LiMo$_6$S$_8$ [R-3, no. 148]
functional: DFT-r2SCAN
unscreened Drude plasma frequency ħω_p: 1.82 eV
smallest eigenvalue of the unscreened plasma frequency tensor: 1.70 eV
energy of the lowest-lying plasmon: 22.26 eV
percentage of solar radiation absorbed by an opaque slab: 61 %
daylight transmission at 10 nm thickness: 35 %
width of the photon-energy range with hyperbolic dispersion: 0.00 eV

CdTe, In$_\text{i}$ diffusion, q = +1
functional: DFT-HSE06
E$_m$ (3D): 0.81 eV

Zr$_5$BN$_4$ [I4/m, no. 87]
functional: DFT-r2SCAN
average QTAIM charge of Zr: 1.96 e
average QTAIM charge of B: -2.07 e
average QTAIM charge of N: -1.93 e

LuCuS$_2$ [Pnma, no. 62]
functional: DFT-r2SCAN
occupied S 3p band center relative to the valence band maximum: -3.42 eV